Computed values

When monoclinic Ta$_{5}$Pt intermetallic (C2/m, No. 12) is calculated with DFT-PBEsol, the cell volume V is 205.7 Å³, the number of formula units Z is 2 and the volume per atom is 17.14 Å³.
When Y2ScZn2 (P4/mbm) is calculated with DFT-r2SCAN, the cell volume V (Z = 2) is 237.9 Å³ and the volume per atom is 23.79 Å³.
We ran r2SCAN+U on orthorhombic rhodium titanium chloride (RhTiCl$_{7}$) (Pnnn, No. 48) and found that its cell volume V (36 atoms) is 975.6 Å³.
When tetragonal Ta$_{2}$B (ditantalum boride) (I4/mcm, No. 140) is calculated with SevenNet-l3i5 (machine-learned potential), the cell volume V is 165.1 Å³ and the number of formula units Z is 4.
We ran SevenNet-0 (machine-learned potential) on tetragonal lutetium scandium aluminum oxide (Lu$_{2}$ScAlO$_{6}$) (P4/mmm, No. 123) and found that its cell volume V is 113.3 Å³ and its number of atoms in the cell is 10.
We ran vdW-DF2 on ScAgGa (P-6m2) and found that its cell volume V (Z = 1) is 60.52 Å³ and its volume per atom is 20.17 Å³.
When orthorhombic Ge$_{2}$ON$_{2}$ (Cmc2$_{1}$, No. 36) is calculated with DFT-r2SCAN, the cell volume V is 261.6 Å³ and the number of formula units Z is 4.
When Cs2VCl6 (Fm-3m) is calculated with DFT-r2SCAN, the cell volume V (36 atoms) is 1093 Å³ and the volume per atom is 30.37 Å³.
When monoclinic scandium indium gallium nitride (Sc$_{2}$In$_{2}$GaN$_{5}$) (Cm, No. 8) is calculated with MACE-MPA-0 (machine-learned potential), the cell volume V is 234.4 Å³ and the number of atoms in the cell is 20.
We ran DFT-PBE on hexagonal sodium bismuth oxide (NaBiO$_{2}$) (P6$_{3}$/mmc, No. 194) and found that its cell volume V is 155.8 Å³ and its number of formula units Z is 2.
We ran DFT (LDA) on tetragonal scandium titanium aluminum nitride (Sc$_{2}$TiAlN) (P4/mmm, No. 123) and found that its cell volume V (Z = 1) is 75.80 Å³.
When tetragonal lanthanum bismuth telluride (La$_{4}$BiTe$_{3}$) (I4/mmm, No. 139) is calculated with DFT-r2SCAN, the cell volume V (16 atoms) is 558.9 Å³.
We ran DFT-HSE06 on cubic LiLaScCd intermetallic (F$\bar{4}$3m, No. 216) and found that its cell volume V is 418.3 Å³ and its number of formula units Z is 4.
We ran TM on hexagonal zirconium iridium bismuth antimonide (Zr$_{6}$IrBiSb) (P$\bar{6}$, No. 174) and found that its cell volume V is 196.4 Å³ and its number of formula units Z is 1.
We ran optB88-vdW on rhombohedral Sr$_{2}$TeI$_{2}$ (R$\bar{3}$m, No. 166) and found that its cell volume V (hexagonal axes, 15 atoms) is 636.2 Å³ and its volume per atom is 42.42 Å³.
When hexagonal BaLaAu intermetallic (P6$_{3}$/mmc, No. 194) is calculated with r2SCAN+rVV10, the cell volume V (Z = 2) is 192.1 Å³.
We ran r2SCAN+rVV10 on trigonal V$_{6}$CO$_{2}$ (P$\bar{3}$1m, No. 162) and found that its cell volume V is 94.83 Å³ and its number of atoms in the cell is 9.
We ran mBEEF on orthorhombic calcium platinum lead oxide (CaPtPb$_{2}$O$_{6}$) (Cmmm, No. 65) and found that its cell volume V is 285.9 Å³ and its number of formula units Z is 2.
We ran DFT-HSE06 on Pt (Im-3m) and found that its cell volume V is 30.54 Å³, its number of atoms in the cell is 2 and its volume per atom is 15.27 Å³.
We ran vdW-DF3-opt2 on rhombohedral K$_{2}$O (dipotassium oxide) (R$\bar{3}$m, No. 166) and found that its cell volume V (hexagonal axes, Z = 6) is 418.7 Å³.
We ran mBEEF on rhombohedral scandium zinc gallium sulfide (ScZn$_{3}$GaS$_{6}$) (R3m, No. 160) and found that its cell volume V (hexagonal axes, Z = 3) is 689.0 Å³.
When orthorhombic TlInCdGeSe$_{4}$ (I222, No. 23) is calculated with MACE-MPA-0 (machine-learned potential), the cell volume V (16 atoms) is 455.3 Å³.
When cubic TiV$_{2}$W intermetallic (Fm$\bar{3}$m, No. 225) is calculated with DFT-r2SCAN, the cell volume V is 240.0 Å³ and the number of formula units Z is 4.
We ran DFT (LDA) on RuW2NbO8 (Cmmm) and found that its cell volume V is 261.8 Å³ and its number of atoms in the cell is 24.
We ran PET-OMat-S (machine-learned potential) on orthorhombic Ta$_{3}$CN$_{2}$ (Amm2, No. 38) and found that its cell volume V is 140.9 Å³ and its number of atoms in the cell is 12.
We ran DFT-r2SCAN on trigonal chromium titanium arsenide (CrTiAs$_{2}$) (P$\bar{3}$m1, No. 164) and found that its cell volume V is 68.34 Å³ and its number of formula units Z is 1.
We ran DFT-r2SCAN on SrLaVO4 (I4mm) and found that its cell volume V is 188.3 Å³ and its number of atoms in the cell is 14.
We ran DFT-PBEsol on tetragonal barium strontium tantalum oxide (BaSrTa$_{2}$O$_{6}$) (P4/mmm, No. 123) and found that its cell volume V is 133.1 Å³, its number of formula units Z is 1 and its volume per atom is 13.31 Å³.
When tetragonal rubidium potassium phosphide (RbKP$_{6}$) (P4/mcc, No. 124) is calculated with DFT-HSE06, the cell volume V is 537.4 Å³ and the number of atoms in the cell is 16.
We ran r2SCAN+rVV10 on YGaGe2 (P4/mmm) and found that its cell volume V (Z = 1) is 77.89 Å³ and its volume per atom is 19.47 Å³.
When Sc4ZrNi (P4/mmm) is calculated with DFT-r2SCAN, the cell volume V is 130.3 Å³ and the number of formula units Z is 1.
We ran rev-vdW-DF2 on orthorhombic HIrS$_{2}$ (Pmn2$_{1}$, No. 31) and found that its cell volume V is 127.8 Å³, its number of atoms in the cell is 8 and its volume per atom is 15.98 Å³.